DFT results

| Crystal | Symmetry | Theory | Result |
|---|---|---|---|
| Ra$_2$AuBi | Fm-3m | r2SCAN+rVV10 | ρ 9.33 g/cm3; decomposition energy ΔE$_d$ (compound minus competing phases) 1 meV atom⁻¹; crystal binding energy relative to isolated atoms 3.35 eV atom⁻¹ |
| Sc$_7$Ru$_6$Cl$_2$ | I4/mmm | r2SCAN+rVV10 | ρ 6.46 g/cm3; decomposition energy ΔE$_d$ (compound minus competing phases) 40 meV atom⁻¹; crystal binding energy relative to isolated atoms 5.68 eV atom⁻¹; D(E$_F$) 0.44 per eV per atom |
| TlNi$_2$RhS$_4$ | Fmm2 | DFT (PBEsol) | ρ 5.20 g/cm3; D(E$_F$) 0.60 per eV per atom |
| Li3BaHg2 | P6/mmm | r2SCAN meta-GGA | ρ 6.23 g/cm3; decomposition energy ΔE$_d$ (compound minus competing phases) 18 meV atom⁻¹; crystal binding energy relative to isolated atoms 1.65 eV atom⁻¹; D(E$_F$) 0.39 per eV per atom |